Calculated properties

r2SCAN + SOC predicts that FeNi2Pt6 (Fmmm) has a magnetic hardness parameter √(K/(μ₀M_s²)) of 1.66, a BH_max limit of 97 kJ/m³ and a spin magnetization μ₀M of 0.70 T. r2SCAN + SOC gives MnPd5Ag2 (I4/mmm) a magnetic hardness parameter √(K/(μ₀M_s²)) of 0.57, a BH_max limit of 47 kJ/m³ and a spin magnetization μ₀M of 0.48 T.